Simulation summary

MnIrGe2 in Pmmn; r²SCAN; minimum Mn–Ge interatomic distance 2.51 Å; minimum Ir–Ge interatomic distance 2.55 Å
tetragonal SrTiO₃ in I4/mcm, no. 140, Ruᵢ diffusion, charge state +1, unpaired electrons: 1; r²SCAN (remark: The search reached its limit of time before it had tried every likely hop, so a lower path is likelier than usual; The lowest form's or the saddle's largest moves, in the smaller cell and then in HSE06, add up to over 0.8 Å, so HSE06's value is less sure); 3D migration barrier 1.85 eV
KBiF₆ (potassium bismuth fluoride) in P4₂/mcm, no. 132; r²SCAN; energy separation between the two highest valence bands 0.00 eV
intermetallic MgZn₆Ga₈ in R3̄, no. 148; r²SCAN; optical dielectric constant (real part, 633 nm) -38; absorptive part ε2 of the complex permittivity for 633 nm light 27